When InC [Fm-3m] is calculated with LDA, the conventional cell volume is 106.2 Å³ and the number of formula units Z is 4.
When LiSr<sub>2</sub>AsO [P4/mmm] is calculated with HSE12s, the conventional cell volume is 104.8 Å³ and the number of atoms in the cell is 5.
When V<sub>7</sub>N<sub>6</sub> [R-3] is calculated with r²SCAN, the conventional cell volume (hexagonal axes, Z = 3) is 352.2 Å³ and the volume per atom is 9.030 Å³.
When V<sub>5</sub>W<sub>2</sub>Cr [I4/mmm] is calculated with r²SCAN, the conventional cell volume (16 atoms) is 219.8 Å³.
When Li<sub>2</sub>CdGeSe<sub>2</sub>Te<sub>2</sub> [C2] is calculated with SevenNet-l3i5 (machine-learned potential), the conventional cell volume (16 atoms) is 455.5 Å³.
We ran r²SCAN on AgSn<sub>2</sub>Bi<sub>3</sub> [Cc] and found that its conventional cell volume is 897.6 Å³ and its number of formula units Z is 4.
When half-Heusler ScPtSb is calculated with r2SCAN+rVV10, the conventional cell volume is 253.7 Å³ and the number of formula units Z is 4.
We ran HSE06 on Sc<sub>2</sub>Pd<sub>2</sub>PBiO<sub>2</sub> [P4mm] and found that its conventional cell volume (8 atoms) is 135.7 Å³.
We ran SevenNet-0+D3(BJ) (machine-learned potential) on CaCdSn<sub>2</sub>O<sub>6</sub> [Imm2] and found that its conventional cell volume (20 atoms) is 253.2 Å³.
When Ge4Re3Te3 [Im-3m] is calculated with r2SCAN+rVV10, the conventional cell volume (Z = 4) is 759.2 Å³ and the volume per atom is 18.98 Å³.
When LuTaO<sub>4</sub> [R-3m] is calculated with PBE, the conventional cell volume (hexagonal axes, 18 atoms) is 202.8 Å³.
When Au<sub>3</sub>Sn<sub>2</sub>Sb<sub>2</sub> [P-1] is calculated with OFR2, the conventional cell volume is 167.1 Å³, the number of atoms in the cell is 7 and the volume per atom is 23.87 Å³.
When Cd<sub>2</sub>PI [P3m1] is calculated with LDA, the conventional cell volume (Z = 1) is 120.7 Å³.
We ran PBEsol+D3 on cubic CaSiO<sub>3</sub> perovskite and found that its conventional cell volume (Z = 1) is 45.52 Å³.
When Al<sub>3</sub>RuO<sub>6</sub> [C2] is calculated with HSE06, the conventional cell volume (Z = 4) is 357.2 Å³ and the volume per atom is 8.930 Å³.
We ran PBEsol on Lu<sub>2</sub>S<sub>2</sub>Se [Immm] and found that its conventional cell volume (Z = 2) is 248.1 Å³ and its volume per atom is 24.81 Å³.